At the HISS level, Co7 Cu1 (space group P-6m2, hexagonal) (remark: another spin order may be lower) shows a magnetic moment of 14.22 μB/formula unit. At the r2SCAN level, Al1 F9 Mn1 Sr2 (space group P21, monoclinic) (remark: another spin order may be lower) shows a net magnetic moment of 5.00 μB/formula unit. At the r2SCAN level, Ba5 O6 (space group I4mm, tetragonal) shows a total magnetic moment per formula unit of 0.00 μB. At the r2SCAN+rVV10 level, I9 Re2 Tc1 (space group P21/m, monoclinic) shows a magnetic moment of 0.00 μB per formula unit. At the PBE level, Lu1 Ru2 Ti1 (space group Fm-3m, cubic) shows a net moment per formula unit of 0.00 μB. At the r2SCAN level, Ga3 Ni12 W1 (space group P4/mmm, tetragonal) shows a total magnetic moment of 1.18 μB/formula unit. At the r2SCAN level, Mn3MoN4 (space group R-3m) shows a total magnetic moment per formula unit of 0.00 Bohr magnetons. According to r2SCAN, Ba7 I1 K1 O16 Te1 V4 (space group P1, triclinic) has a total magnetic moment of 0.00 μB per formula unit. According to r2SCAN, Ac1 O6 Rh1 Sb1 (space group P-31c, trigonal) has a total magnetic moment per formula unit of 1.00 μB. According to LDA, As1 Mn1 S4 (space group C2/m, monoclinic) has a net magnetic moment of 1.99 μB per formula unit. At the r2SCAN level, Cd2 Hg1 Li3 Sb3 (space group I-4m2, tetragonal) shows a net magnetic moment of 0.00 μB per formula unit. At the r2SCAN+U+rVV10 level, MnI2 (manganous iodide) (space group Pbcn, orthorhombic) shows a magnetic moment per formula unit of 0.00 μB. At the r2SCAN level, Cd1 Dy1 O6 Sb1 Sr1 (space group F-43m, cubic) (remark: another spin order may be lower) shows a total spin moment of 5.28 μB/formula unit. At the r2SCAN+rVV10 level, covellite copper(II) sulphide (space group P63/mmc, hexagonal) shows a net magnetic moment of 0.00 μB per formula unit. At the PBE level, Fe2Pt3Mn3 (space group P-4m2) (remark: not the ground state) shows a total magnetic moment of 17.33 μB per formula unit. According to r2SCAN-L, Ca2 Mg1 O4 V1 (space group Cmmm, orthorhombic) (remark: not the ground state) has a net magnetic moment of 3.00 μB per formula unit. At the r2SCAN+rVV10 level, La2 P1 Se1 (space group R-3m, rhombohedral) shows a total spin moment of 0.00 μB/formula unit. At the PBEsol level, Al1 Ir1 U1 (space group P-62m, hexagonal) (remark: other calculations of this phase find no net moment) shows a total magnetic moment per formula unit of 1.64 Bohr magnetons. According to r2SCAN+rVV10, Ag1 Fe1 O4 Si1 (space group I-4, tetragonal) has a total spin moment of 0.00 μB/formula unit. According to r2SCAN, Fe1 Ga2 Pt5 (space group Cmmm, orthorhombic) has a magnetic moment per formula unit of 0.00 μB. At the PBEsol level, Cu1 F6 La1 (space group R-3, rhombohedral) (remark: other calculations of this phase find no net moment) shows a total magnetic moment of 2.0 μB per formula unit. According to r2SCAN+rVV10, Cu1 K1 Pa1 Se3 (space group Cmcm, orthorhombic) has a total magnetic moment of 0.00 μB/formula unit. According to r2SCAN, Ni1 O4 Sb1 (space group I41md, tetragonal) has a total spin moment of 1.00 μB per formula unit. At the r2SCAN+rVV10 level, VAg2As2 (space group C2/m) (remark: the magnetic order is undecided) shows a total magnetic moment per formula unit of 0.04 μB.